Compound  Symmetry  Theory  Result
Ta4Nb5  P-3m1  r2SCAN+SOC  unit cell volume 162.0 Å³; number of formula units Z 1
cobalt(II) oxide (CoO)  P42/mmc  DFT (PBEsol)  conventional cell volume 36.77 Å³; number of atoms in the cell 4
NaBa2Sm3Ag2O10  Amm2  r2SCAN meta-GGA  volume of the conventional unit cell (36 atoms) 525.6 Å³
NbW2S4Te2  Cm  BEEF-vdW  cell volume 399.8 Å³; number of atoms in the cell 18; volume per atom 22.21 Å³
Fe3GeTe2  P63/mmc  r2SCAN+rVV10  unit-cell volume (Z = 2) 233.5 Å³
Ca2NiF6  Cmce  PBE+U  volume of the unit cell 475.6 Å³; number of formula units Z 4
CuAuI2  P21/m  r2SCAN+rVV10  cell volume 228.2 Å³; number of atoms in the cell 8
stannane (SnH4)  I4/mmm  rev-vdW-DF2  conventional cell volume (Z = 2) 116.0 Å³
ruthenium monophosphide (RuP)  Cmcm  rev-vdW-DF2  volume of the unit cell (8 atoms) 121.6 Å³
Hf4NiAl  I422  DFT (PBEsol)  unit cell volume (Z = 2) 221.0 Å³
Nb3WO8  P2/m  DFT (PBE)  unit-cell volume 141.7 Å³; number of formula units Z 1
KLiMg3O4  Cm  DFT (PBEsol)  conventional cell volume 221.7 Å³; number of atoms in the cell 18
CeIr3  R-3m  DFT-LDA  unit cell volume (hexagonal axes) 622.4 Å³; number of formula units Z 9
ordered HfGe0.5Si0.5S  P-4m2  PET-OMat-S (machine-learned potential)  unit-cell volume 102.5 Å³; number of atoms in the cell 6; volume per atom 17.09 Å³
WSiO4  I41md  PET-OMAD-S (machine-learned potential)  unit cell volume 227.2 Å³; number of atoms in the cell 24; volume per atom 9.466 Å³
ordered MgGe0.5Sn0.5  I4/mmm  HISS+SOC  conventional cell volume (8 atoms) 168.8 Å³; volume per atom 21.10 Å³
BaSn2O3  Imma  DFT (PBEsol)  unit cell volume 505.5 Å³; number of atoms in the cell 24; volume per atom 21.06 Å³
KSrFe3O6  C2221  r2SCAN meta-GGA  unit cell volume (44 atoms) 745.8 Å³; volume per atom 16.95 Å³
η-AuSn4  Ccce  DFT (PBEsol)  cell volume V (20 atoms) 498.0 Å³; volume per atom 24.90 Å³
ordered NiGe0.25Si0.75  Pm  DFT (PBE)  unit cell volume (8 atoms) 100.8 Å³
SnHfSi2O8  P2/m  r2SCAN meta-GGA  unit-cell volume (Z = 1) 119.7 Å³; volume per atom 9.979 Å³
NaHf3N4  P63/mmc  r2SCAN meta-GGA  unit cell volume (16 atoms) 197.3 Å³
Nb3In  Pm-3n  DFT (PBEsol)  conventional cell volume 145.4 Å³; number of formula units Z 2; volume per atom 18.18 Å³
ordered W0.5Mo0.5Ge2  Cmmm  OFR2  volume of the unit cell (12 atoms) 179.3 Å³